Computed values

a test of r2SCAN+U's magnetic order (no splitting calculated) gives SrNiF4 in Cmc21 (remark: not an altermagnet) a mean AM spin splitting at the HSE06 level of 0.000 eV.

a test of r2SCAN+U's magnetic order (no splitting calculated) gives tetragonal CrTi2O6 in I4_1md, no. 109 (remark: not an altermagnet) a mean AM spin splitting at the HSE06 level of 0.000 eV.